Within PBEsol, Gd₂CuO₄ (gadolinium cuprate) in I4/mmm, No. 139 (-2.4% uniaxial strain along [100], other dimensions held) is found to have a mean distance to the nearest neighbour of 2.094 Å, a shortest distance from Cu to its first shell of neighbours of 1.883 Å and a longest distance from Cu to its first shell of neighbours of 1.929 Å.
Within PBEsol, Mn₂Zr₂CSn₂ in I4/mmm, No. 139 (on the lattice of Mn2Zr2CGe2) is found to have a mean distance to the nearest neighbour of 2.209 Å and a mean distance from the Sn site to its 9 nearest neighbours of 2.676 Å.